Calculated properties

NbZrN<sub>2</sub> [P4/nmm, No. 129] by DFT-r2SCAN -> E<sub>f</sub> -1.5 eV atom⁻¹
Nb<sub>6</sub>IrAu [P-4m2, No. 115], m/n superlattice, m = 2, n = 2 by vdW-DF-cx (remark: doubtful: it includes the strain energy of another functional's geometry) -> E<sub>f</sub> -0.3 eV atom⁻¹
La<sub>2</sub>NI<sub>2</sub>Br [Ibam, No. 72] by DFT-r2SCAN -> E<sub>f</sub> -2.0 eV atom⁻¹
UPtGe [P6<sub>3</sub>mc, No. 186] by DFT-r2SCAN -> E<sub>f</sub> -0.9 eV atom⁻¹